Calculated properties

compound  space group  method  unit-cell volume (hexagonal axes) [Å³]  number of atoms in the cell
TlCrS2  R3m  DFT-r2SCAN  241.4  12